NiFe₂Br₆Cl₂ (#147) / r2SCAN+U+rVV10 / energy above hull 98 meV/atom / density 3.68 g/cm³
C₂H₆TeSBr₄ (#2) / r2SCAN+rVV10 / energy above hull 2 meV/atom / cohesive energy 3.20 eV/atom / density 3.30 g/cm³ / formation energy with spin-orbit coupling -0.276 eV/atom
Mn(H2PO4)2·2H2O (P21/c) / r2SCAN+U+rVV10 / energy above hull 0.0 meV/atom / density 2.47 g/cm³ [expt.: density = 2.4 g/cm³]
Fe6OF11 (Cm) / r2SCAN+U / energy above hull 21 meV/atom / density 4.30 g/cm³